At the r2SCAN+rVV10 level, Se2S (space group C2) (at 600 K) shows a median free path ℓ of the phonons that carry heat of 4.8 nm, a median v_g (heat carriers) of 1.9 km s⁻¹ and a median τ of heat-carrying phonons of 2.2 ps.
According to r2SCAN+U, double perovskite Y2NiRuO6 (evaluated at temperature T = 600 K) has a median free path ℓ of the phonons that carry heat of 19 nm, a median v_g (heat carriers) of 3.1 km s⁻¹ and a median τ of heat-carrying phonons of 4.8 ps.
According to r2SCAN, ordered CaSe0.5S0.5 (space group R-3m) (evaluated at temperature T = 300 K) has a median free path ℓ of the phonons that carry heat of 27 nm, a median v_g (heat carriers) of 2.6 km s⁻¹ and a median τ of heat-carrying phonons of 10 ps.
At the r2SCAN+rVV10 level, Ge1 Mn1 Se4 (space group P2/m) (evaluated at temperature T = 300 K) shows a median free path ℓ of the phonons that carry heat of 41 nm, a median v_g (heat carriers) of 2.4 km s⁻¹ and a median τ of heat-carrying phonons of 14 ps.
At the r2SCAN+U level, AgCuFeF6 (space group C2/c) (at 300 K) shows a median free path ℓ of the phonons that carry heat of 4.2 nm, a median v_g (heat carriers) of 1.5 km s⁻¹ and a median τ of heat-carrying phonons of 2.8 ps.
At the r2SCAN level, Ge2 P2 S6 (space group P21/c) (evaluated at temperature T = 300 K) shows a median free path ℓ of the phonons that carry heat of 34 nm, a median v_g (heat carriers) of 2.2 km s⁻¹ and a median τ of heat-carrying phonons of 15 ps.
According to r2SCAN, B2 MnNi (space group Pm-3m) (evaluated at temperature T = 600 K) has a median free path ℓ of the phonons that carry heat of 14 nm, a median v_g (heat carriers) of 2.9 km s⁻¹ and a median τ of heat-carrying phonons of 4.8 ps.
According to r2SCAN+U, Ca1 Co1 O8 P2 Sr1 (space group P-1) (evaluated at temperature T = 300 K) has a median free path ℓ of the phonons that carry heat of 17 nm, a median v_g (heat carriers) of 2.8 km s⁻¹ and a median τ of heat-carrying phonons of 5.4 ps.
At the r2SCAN level, Cr4 La1 Se8 (space group R-3m) (evaluated at temperature T = 600 K) shows a median free path ℓ of the phonons that carry heat of 14 nm, a median v_g (heat carriers) of 1.9 km s⁻¹ and a median τ of heat-carrying phonons of 7.6 ps.
According to r2SCAN, Eu1 O6 Sb1 Sn1 (space group P312) (evaluated at temperature T = 300 K) has a median free path ℓ of the phonons that carry heat of 36 nm, a median v_g (heat carriers) of 2.7 km s⁻¹ and a median τ of heat-carrying phonons of 13 ps.
According to r2SCAN+U, SnV3O8 (space group P1) (at 300 K) has a median free path ℓ of the phonons that carry heat of 53 nm, a median v_g (heat carriers) of 3.9 km s⁻¹ and a median τ of heat-carrying phonons of 12 ps.
According to r2SCAN, stannite copper cobalt tin sulphide (evaluated at temperature T = 300 K) has a median free path ℓ of the phonons that carry heat of 160 nm, a median v_g (heat carriers) of 2.4 km s⁻¹ and a median τ of heat-carrying phonons of 66 ps.
According to r2SCAN, Ga2 Ge1 N4 Zn1 (space group I-42m) (evaluated at temperature T = 600 K) has a median free path ℓ of the phonons that carry heat of 120 nm, a median v_g (heat carriers) of 4.2 km s⁻¹ and a median τ of heat-carrying phonons of 26 ps.
According to r2SCAN, Cu1 O7 V2 Zn1 (space group C2) (evaluated at temperature T = 300 K) has a median free path ℓ of the phonons that carry heat of 15 nm, a median v_g (heat carriers) of 2.3 km s⁻¹ and a median τ of heat-carrying phonons of 5.9 ps.
According to r2SCAN+rVV10, CdInSbSe (space group R3m) (at 600 K) has a median free path ℓ of the phonons that carry heat of 44 nm, a median v_g (heat carriers) of 1.8 km s⁻¹ and a median τ of heat-carrying phonons of 24 ps.
At the r2SCAN level, rynersonite (calcium metatantalate) (evaluated at temperature T = 600 K) shows a median free path ℓ of the phonons that carry heat of 9.6 nm, a median v_g (heat carriers) of 2.9 km s⁻¹ and a median τ of heat-carrying phonons of 2.8 ps.